Simulation summary

Q: What does LDA give for cubic BAs (space group F-43m)?
A: The unit cell volume (Z = 4) is 107.1 Å³.

Task: estimate the LDA result for Zr2TiS3H3Br3 (space group Cm).
Answer: unit cell volume (24 atoms) 385.6 Å³

Q: What does r2SCAN+rVV10 give for V2O5·3H2O (space group P1)?
A: The volume of the unit cell is 473.8 Å³ and the number of atoms in the cell is 48.

Task: estimate the SevenNet-0 (machine-learned potential) result for the barium strontium lead oxide BaSrPb2O6 (space group P4/mmm).
Answer: volume of the unit cell 161.6 Å³ and number of formula units Z 1